DFT results

formula & space group & functional & result \\
\hline
Sc2Hf3Zr2 & C2/m & DFT (r2SCAN) & energy above the convex hull 74 meV atom⁻¹; E$_{coh}$ 5.44 eV atom⁻¹; electronic density of states at the Fermi level N(E$_F$) 0.91 per eV per atom; Sommerfeld parameter γ from the bare DOS at E$_F$ 15.05 mJ/(mol K²); volumetric mass density 8.34 g/cm³; energy of formation including the spin-orbit interaction 0.056 eV atom⁻¹ \\
BaSr$_2$Ga$_2$Ge$_2$ & Immm, orthorhombic & DFT (r2SCAN) & energy above the convex hull 3 meV atom⁻¹; E$_{coh}$ 3.41 eV atom⁻¹; electronic density of states at the Fermi level N(E$_F$) 0.27 per eV per atom; Sommerfeld parameter γ from the bare DOS at E$_F$ 4.48 mJ/(mol K²); volumetric mass density 4.93 g/cm³ \\
Ca$_2$InGa$_6$ & P$\bar{3}$m1, trigonal & DFT (r2SCAN) & energy above the convex hull 67 meV atom⁻¹; E$_{coh}$ 3.01 eV atom⁻¹; electronic density of states at the Fermi level N(E$_F$) 0.33 per eV per atom; Sommerfeld parameter γ from the bare DOS at E$_F$ 7.02 mJ/(mol K²); volumetric mass density 5.47 g/cm³ \\
ScMgHfZr$_3$ & P2$_1$/m, monoclinic & DFT (r2SCAN) & energy above the convex hull 97 meV atom⁻¹; E$_{coh}$ 4.80 eV atom⁻¹; electronic density of states at the Fermi level N(E$_F$) 0.80 per eV per atom; Sommerfeld parameter γ from the bare DOS at E$_F$ 11.34 mJ/(mol K²); volumetric mass density 6.13 g/cm³; energy of formation including the spin-orbit interaction 0.060 eV atom⁻¹ \\
ordered Ba$_{0.75}$Sr$_{0.25}$Ag & Pmm2, orthorhombic & DFT (r2SCAN) & energy above the convex hull 8 meV atom⁻¹; E$_{coh}$ 2.69 eV atom⁻¹; electronic density of states at the Fermi level N(E$_F$) 0.72 per eV per atom; Sommerfeld parameter γ from the bare DOS at E$_F$ 3.38 mJ/(mol K²); volumetric mass density 5.47 g/cm³ \\
Sr$_4$SnBi & P4/mmm, tetragonal & DFT (r2SCAN) & energy above the convex hull 43 meV atom⁻¹; E$_{coh}$ 2.94 eV atom⁻¹; electronic density of states at the Fermi level N(E$_F$) 0.42 per eV per atom; Sommerfeld parameter γ from the bare DOS at E$_F$ 5.94 mJ/(mol K²); volumetric mass density 4.43 g/cm³; energy of formation including the spin-orbit interaction -0.805 eV atom⁻¹ \\
ScNbB$_4$ & P6/mmm, hexagonal & DFT (r2SCAN) & energy above the convex hull 28 meV atom⁻¹; E$_{coh}$ 6.81 eV atom⁻¹; electronic density of states at the Fermi level N(E$_F$) 0.15 per eV per atom; Sommerfeld parameter γ from the bare DOS at E$_F$ 2.10 mJ/(mol K²); volumetric mass density 5.27 g/cm³ \\
CoAuTe$_4$ & C2/m, monoclinic & r2SCAN+rVV10 & energy above the convex hull 22 meV atom⁻¹; E$_{coh}$ 3.25 eV atom⁻¹; electronic density of states at the Fermi level N(E$_F$) 0.35 per eV per atom; Sommerfeld parameter γ from the bare DOS at E$_F$ 4.92 mJ/(mol K²); volumetric mass density 8.68 g/cm³; energy of formation including the spin-orbit interaction -0.105 eV atom⁻¹ \\